DFT results

Al2Ga3In3Mg8Sr4N16 [Pm] by HSE06 → calculated band gap 2.57 eV
C26H36N2O4 [P-1] by r2SCAN+rVV10 → electrons per atom (filled shells, N 2p) 3.5, band centre from the valence band top (filled shells, N 2p) -4.14 eV